DFT-HSE06 gives a complex of a vacancy on the As sublattice and a Si substitutional on As in cubic BAs (remark: Si_As–v_As(0) can rearrange into a lower defect; shallow levels aren't counted) a highest stable charge of 0 e.
DFT-HSE06 predicts that N on O's site in α-quartz GeO2 (P3121) (remark: the host may rearrange around N_O(+2); shallow levels aren't counted) has a highest stable charge of 2 e.
DFT-HSE06 predicts that a complex of a Te substitutional on As and an As-on-Ga antisite defect in GaAs (remark: shallow levels aren't counted) has a highest stable charge of 1 e and a lowest stable charge of 0 e.
DFT-HSE06 gives Si on Y's site in cubic Y2O3 (Ia-3) (remark: shallow levels aren't counted) a highest stable charge of 2 e.
DFT-HSE06 predicts that an Al substitutional on B in h-BN (remark: shallow levels aren't counted) has a highest stable charge of 0 e.
DFT-HSE06 gives La on Zr's site next to Y on Zr's site in monoclinic ZrO2 (P21/c) (remark: the host may rearrange around La_Zr–Y_Zr(+2); shallow levels aren't counted) a highest stable charge of 2 e.
DFT-HSE06 predicts that a complex of a vacancy on the Ga sublattice and a S substitutional on N in GaN (remark: S_N–v_Ga can rearrange into a lower defect; shallow levels aren't counted) has a highest stable charge of 1 e and a lowest stable charge of -2 e.
DFT-HSE06 predicts that N on O's site next to interstitial Ga in β-Ga2O3 (C2/m) (remark: N_O–Ga_i(+4) may not be converged; shallow levels aren't counted) has a highest stable charge of 4 e.